Calculated properties

We ran r2SCAN+rVV10 on C₂H₆O₆P₂Pu (P2₁/c) and found that its energy cost of exfoliation per unit area (ΔE_exf) is 13.2 meV/Å², its exfoliation energy is 19 meV/atom and its monolayer IP is 5.84 eV.
We ran vdW-DF-cx on 1T-TiTe₂ (P3̄m1) and found that its energy cost of exfoliation per unit area (ΔE_exf) is 29.4 meV/Å².